With PET-OMat-S (machine-learned potential), we obtain for Tl3AsSeS2 (space group Cm) a cell volume V (14 atoms) of 419.7 Å³.
With B3LYP, we obtain for hexagonal Sc3In a cell volume V (8 atoms) of 188.0 Å³.
With PET-OMat-S+D3(BJ) (machine-learned potential), we obtain for ordered In0.4Al0.6As0.8Sb0.2 (space group R3m) a cell volume V (hexagonal axes, 30 atoms) of 788.0 Å³ and a volume per atom of 26.27 Å³.
With PET-MAD-S 1.6 (machine-learned potential), we obtain for Zn4Sb2S (space group P4/mmm) a cell volume V of 158.2 Å³, a number of formula units Z of 1 and a volume per atom of 22.60 Å³.
Calculations on WRu (space group P4/mmm) with r2SCAN yield a cell volume V of 29.45 Å³, a number of formula units Z of 1 and a volume per atom of 14.73 Å³.
With PET-MAD-S 1.6 (machine-learned potential), we obtain for ZrSi3C2Ge2 (space group P-4m2) a cell volume V (8 atoms) of 121.0 Å³.
Calculations on Rh3Zn2In (space group P4/mmm) with PET-OMat-S (machine-learned potential) yield a cell volume V of 89.04 Å³ and a number of atoms in the cell of 6.
With optB88-vdW, we obtain for Mg2HfO4 (space group C2/m) a cell volume V (Z = 2) of 179.1 Å³.
Calculations on RhNiCu6 (space group P4/mmm) with r2SCAN yield a cell volume V (8 atoms) of 93.14 Å³ and a volume per atom of 11.64 Å³.
With LDA, we obtain for ordered W0.5Mo0.5S3 (space group P4/mmm) a cell volume V (8 atoms) of 196.2 Å³ and a volume per atom of 24.53 Å³.
Calculations on FeRh2Ga3 (space group P4/mmm) with r2SCAN yield a cell volume V of 77.14 Å³ and a number of atoms in the cell of 6.
Calculations on RbPb2Br5 (space group I4/mcm) with PBEsol yield a cell volume V (Z = 4) of 1019 Å³.
With r²SCAN+U+rVV10, we obtain for CsTl2MnBr6 (space group P21/c) a cell volume V (Z = 2) of 688.2 Å³.
With SevenNet-0 (machine-learned potential), we obtain for PbSnSe2 (space group R3m) a cell volume V (hexagonal axes) of 357.1 Å³ and a number of formula units Z of 3.
Calculations on GePdO2 (space group Imma) with PBE yield a cell volume V of 220.9 Å³ and a number of atoms in the cell of 16.
Calculations on zinc-blende CdTe (space group F-43m) with PBE yield a cell volume V of 286.9 Å³ and a number of atoms in the cell of 8.
With r2SCAN, we obtain for MgTa4N3 (space group R-3m) a cell volume V (hexagonal axes, 24 atoms) of 301.0 Å³.
With HSEsol, we obtain for cobalt tantalate (space group P42/mnm) a cell volume V of 201.6 Å³ and a number of formula units Z of 2.
With r2SCAN, we obtain for BaV3Rh5 (space group Cmcm) a cell volume V of 1287 Å³ and a number of atoms in the cell of 72.
Calculations on Sr2HfSnO6 (space group I4/m) with r2SCAN yield a cell volume V of 269.2 Å³ and a number of formula units Z of 2.
Calculations on KCuO (space group I4/mmm) with PBEsol yield a cell volume V (Z = 8) of 464.6 Å³.
With r²SCAN+D4, we obtain for H2SiO (space group I-4) a cell volume V (Z = 8) of 386.9 Å³.
With AM05, we obtain for rhombohedral lithium niobate (space group R3c) a cell volume V (hexagonal axes, Z = 6) of 321.0 Å³.
Calculations on NbMoS2Se2 (space group Cm) with rVV10 yield a cell volume V of 244.9 Å³, a number of formula units Z of 2 and a volume per atom of 20.41 Å³.
Calculations on rock-salt lanthanum monoselenide with PBE0 yield a cell volume V (8 atoms) of 224.3 Å³.
Calculations on Sr4HfTiGe2O12 (space group P3221) with r2SCAN yield a cell volume V of 715.8 Å³ and a number of formula units Z of 3.
Calculations on BaIrSn3 (space group I4mm) with r2SCAN yield a cell volume V (Z = 2) of 266.7 Å³ and a volume per atom of 26.67 Å³.
Calculations on Ba4CuPdO6 (space group C2/m) with HSE06 yield a cell volume V of 412.0 Å³ and a number of atoms in the cell of 24.
Calculations on Li4Sr4Bi3Sb (space group I4mm) with PET-MAD-S 1.6 (machine-learned potential) yield a cell volume V (24 atoms) of 693.6 Å³ and a volume per atom of 28.90 Å³.
With PBE+U, we obtain for Li3InCo2O6 (space group C2/m) a cell volume V (24 atoms) of 223.3 Å³.
Calculations on LiAg7 (space group Fm-3m) with PBEsol yield a cell volume V of 526.0 Å³ and a number of formula units Z of 4.
Calculations on Zn2Ge (space group Fd-3m) with PBEsol yield a cell volume V of 386.8 Å³ and a number of atoms in the cell of 24.